DFT results

Compound  Symmetry  Method  Remark  Result  measured
Ir5MgV4  P4/mmm, tetragonal  r2SCAN meta-GGA  -  ρλ along the worst axis 14.8 ×10⁻¹⁶ Ω m²; spin polarization of the current -1 %  -
Ca4P8Sr  C2/m, monoclinic  GW (G0W0@r2SCAN)  -  calculated energy gap 2.16 eV  -
AlFeO2Sr6  Fm-3m, cubic  DFT-LDA  doubtful: the cell and its end members may not have kept one structure  alloy formation enthalpy from the Pm-3m parent compounds Sr3AlO and Sr3FeO 71.17 meV per atom  -
germanium dioxide (GeO2)  C2/m, monoclinic  r2SCAN meta-GGA  -  bulk modulus B0 108 GPa  GeO2 (amorphous): bulk modulus 23.9 GPa